Computed values

We ran r2SCAN+rVV10 on tetragonal Zr4Cu2Si5S3 in P4mm and found that its total magnetic moment per formula unit is 0.00 μB. We ran r2SCAN+rVV10 on orthorhombic barium copper scandium telluride (BaCuScTe3) in Cmcm and found that its total magnetic moment is 0.00 μB/formula unit. We ran PBE on orthorhombic bismuth rhodium telluride (BiRhTe) in Pca21 and found that its net moment per formula unit is 0.00 μB. When trigonal Mg2Ga2Se2S3 in P-3m1 is calculated with HSE06+D3, the magnetic moment per formula unit is 0.00 μB. When tetragonal gallium lead telluride (Ga2PbTe) in I-42d is calculated with HSE06+D3, the total magnetic moment is 0.00 μB per formula unit. We ran PBE on tetragonal intermetallic Hf3Au2 in P42/mnm and found that its net moment is 0.00 μB per formula unit. We ran r2SCAN on trigonal intermetallic Fe3Co2Sn in P-3m1 and found that its magnetic moment is 11.3 μB per formula unit. When rhombohedral intermetallic MnPd2Al4 in R-3m is calculated with HISS (remark: other calculations of this phase find no net moment), the net moment per formula unit is 3.85 μB. When Hf2CS MAX phase in P63/mmc is calculated with r2SCAN, the magnetic moment is 0.00 μB/formula unit. We ran PBEsol on tetragonal HfSiAs in P4/nmm and found that its net moment is 0.00 μB/formula unit. When cubic magnesium tin oxide (Mg6SnO8) in Fm-3m is calculated with r2SCAN, the magnetic moment per formula unit is 0.00 μB. When orthorhombic intermetallic CaSc2Ni in Pmc21 is calculated with r2SCAN, the total magnetic moment is 0.25 μB/formula unit. When NiS2 in Pnnm is calculated with r2SCAN, the total magnetic moment is 0.00 μB per formula unit. We ran r2SCAN on cubic intermetallic Hf6Pd16Al7 in Fm-3m and found that its total magnetic moment is 0.00 μB/formula unit. When tetragonal SrRuNO2 in P4/mmm is calculated with r2SCAN (remark: another spin order may be lower), the total spin moment is 0.85 μB per formula unit. When Fe6CoGe in P4/mmm is calculated with r2SCAN, the net moment per formula unit is 17.04 μB. When monoclinic cesium neptunium iodide (CsNpI4) in C2/c is calculated with r2SCAN+U, the net magnetic moment per formula unit is 4.00 μB. We ran HSEsol on monoclinic niobium iron sulfide (NbFeS5) in P21/m (remark: doubtful: the cell's symmetry or starting geometry may have kept it from a lower structure; other calculations of this phase find no net moment) and found that its total magnetic moment is 1.20 μB/formula unit. When trigonal Au3IrOF4 in P-3 is calculated with r2SCAN (remark: the magnetic order is undecided), the magnetic moment per formula unit is 0.73 μB. When rhombohedral strontium vanadium fluoride (SrVF6) in R-3m is calculated with HSE06 (remark: another spin order may be lower), the magnetic moment is 1.00 μB/formula unit. When orthorhombic platinum indium antimonide (Pt2InSb) in Pmma is calculated with r2SCAN, the total spin moment per formula unit is 0.00 μB. We ran r2SCAN+rVV10 on triclinic BeSc(SH)3S in P1 and found that its net magnetic moment per formula unit is 0.00 μB. We ran r2SCAN on tetragonal rubidium iron cobalt arsenide (RbFeCoAs2) in I-4m2 and found that its total magnetic moment per formula unit is 0.00 μB. When YRe2 in P63/mmc is calculated with r2SCAN+rVV10, the magnetic moment is 0.00 μB/formula unit. When rhombohedral molybdenum technetium nitride (MoTc2N2) in R3m is calculated with r2SCAN, the net magnetic moment is 0.00 μB/formula unit. We ran rev-vdW-DF2 on Cu2Ga4(NH3)2Se7 in Imm2 and found that its net moment is 0.00 μB/formula unit. When tetragonal titanium tin oxide (Ti2Sn3O10) in P-421m is calculated with r2SCAN, the net moment per formula unit is 0.00 μB. When orthorhombic vanadium gallium nitride (V3GaN) in Cmcm is calculated with r2SCAN (remark: the magnetic order is undecided), the magnetic moment is 0.00 μB per formula unit. We ran r2SCAN on Ge3Si in I-42d and found that its net magnetic moment is 0.00 μB per formula unit. When LiGaS2 in Pna21 is calculated with r2SCANh, the net magnetic moment per formula unit is 0.00 μB. When tetragonal NaHf2TaAl10Si in P4/nmm is calculated with r2SCAN, the total magnetic moment is 0.00 μB/formula unit. When tetragonal Sn2SbTe2 in I4/mmm is calculated with r2SCAN, the magnetic moment is 0.00 μB/formula unit.